Simulation summary

GGA-PBE predicts that MnFe2Co9 [P4/mmm] (remark: another spin order may be lower) has a total magnetization per formula unit of 21.58 μ_B. LDA predicts that MnNi5Al2 [No. 139] (remark: another spin order may be lower) has a total magnetization per formula unit of 3.98 μ_B. GGA-PBE gives Nd3Tl4 [No. 148] (remark: 4f moments left out) a total magnetization per formula unit of 0.00 μ_B. r²SCAN gives Cu2BeO3 [Cmc21] a total magnetization per formula unit of 2.00 μ_B.